formula	space group	theory	result
Y2VMoSi2C	Cm	r2SCAN	band centre from the Fermi level (filled shells, Si 3p) -2.90 eV; electrons per atom (filled shells, C 2p) 3.3; band centre from the Fermi level (filled shells, C 2p) -3.04 eV
La7Sn3C2	Cmmm, orthorhombic	r2SCAN	band centre from the Fermi level (filled shells, Sn 5p) -1.59 eV; electrons per atom (filled shells, C 2p) 3.1; band centre from the Fermi level (filled shells, C 2p) -1.93 eV
CaLa2Bi9	P4/mmm	r2SCAN+rVV10	band centre from the Fermi level (filled shells, Bi 6p) -2.75 eV
Y6Ge2TeSe3	C2/m, monoclinic	r2SCAN+rVV10	band centre from the Fermi level (filled shells, Te 5s) -12.73 eV; electrons per atom (filled shells, Te 5p) 4.5; band centre from the Fermi level (filled shells, Te 5p) -4.33 eV; electrons per atom (filled shells, Se 4p) 4.7; band centre from the Fermi level (filled shells, Se 4p) -4.71 eV
rock-salt lutetium monotelluride	-	r2SCAN+rVV10	band centre from the Fermi level (filled shells, Te 5p) -5.11 eV
BaLaS2	P6_3/mmc, hexagonal	r2SCAN+rVV10	band centre from the Fermi level (filled shells, S 3p) -4.23 eV
Na2AgSnCl6	R3, rhombohedral	r2SCAN+rVV10	band centre from the Fermi level (filled shells, Cl 3p) -3.69 eV
NbVCAs	P6_3mc, hexagonal	r2SCAN	band centre from the Fermi level (filled shells, As 4s) -11.94 eV; electrons per atom (filled shells, As 4p) 3.6; band centre from the Fermi level (filled shells, As 4p) -4.10 eV
AgBi2S4	Fd-3m	r2SCAN+rVV10	band centre from the Fermi level (filled shells, S 3p) -2.40 eV
RbRhNpSe3	P2_1/m, monoclinic	r2SCAN+rVV10	band centre from the Fermi level (filled shells, Np 5f) -0.76 eV; electrons per atom (filled shells, Se 4p) 4.5; band centre from the Fermi level (filled shells, Se 4p) -3.08 eV
CuHfTiS4	Imma	r2SCAN	band centre from the Fermi level (filled shells, S 3p) -4.30 eV
HfTiCSb	P6_3mc, hexagonal	r2SCAN	band centre from the Fermi level (filled shells, Sb 5s) -10.03 eV; electrons per atom (filled shells, Sb 5p) 3.5; band centre from the Fermi level (filled shells, Sb 5p) -3.70 eV
CuGaRhS4	P4_122, tetragonal	r2SCAN	band centre from the Fermi level (filled shells, Rh 4d) -2.63 eV; electrons per atom (filled shells, S 3p) 4.5; band centre from the Fermi level (filled shells, S 3p) -3.27 eV
La4AsS3	I4/mmm, tetragonal	r2SCAN+rVV10	band centre from the Fermi level (filled shells, As 4p) -2.80 eV; electrons per atom (filled shells, S 3p) 4.5; band centre from the Fermi level (filled shells, S 3p) -4.55 eV
MnGeSe3	R-3, rhombohedral	r2SCAN+rVV10	band centre from the Fermi level (filled shells, Se 4p) -3.07 eV
PuICl	P3m1	r2SCAN+rVV10	band centre from the Fermi level (filled shells, Cl 3p) -5.95 eV
Sn3SbTe4	I4/mmm, tetragonal	r2SCAN+rVV10	band centre from the Fermi level (filled shells, Sb 5p) -3.47 eV; electrons per atom (filled shells, Te 5s) 1.8; band centre from the Fermi level (filled shells, Te 5s) -11.98 eV; electrons per atom (filled shells, Te 5p) 4.2; band centre from the Fermi level (filled shells, Te 5p) -3.57 eV
La6As2TeSe3	C2/m, monoclinic	r2SCAN+rVV10	band centre from the Fermi level (filled shells, Se 4p) -4.35 eV
Zr3GaC2	P6_3/mmc, hexagonal	r2SCAN	band centre from the Fermi level (filled shells, C 2p) -2.94 eV
Y3SnSe2	Immm	r2SCAN+rVV10	band centre from the Fermi level (filled shells, Se 4p) -4.86 eV
Hg2GaBr	P2_1/m, monoclinic	r2SCAN+rVV10	band centre from the Fermi level (filled shells, Br 4p) -3.98 eV
GeV4Se8	I-4m2, tetragonal	r2SCAN	band centre from the Fermi level (filled shells, Se 4p) -3.29 eV
SnSb2Te3	P-3m1, trigonal	r2SCAN+rVV10	band centre from the Fermi level (filled shells, Sb 5p) -3.35 eV; electrons per atom (filled shells, Te 5s) 1.8; band centre from the Fermi level (filled shells, Te 5s) -11.13 eV; electrons per atom (filled shells, Te 5p) 4.2; band centre from the Fermi level (filled shells, Te 5p) -2.64 eV
K3PaTi2Te6	C2/m, monoclinic	r2SCAN+rVV10	band centre from the Fermi level (filled shells, Ti 3d) -1.60 eV; electrons per atom (filled shells, Te 5s) 1.7; band centre from the Fermi level (filled shells, Te 5s) -11.39 eV; electrons per atom (filled shells, Te 5p) 4.7; band centre from the Fermi level (filled shells, Te 5p) -3.02 eV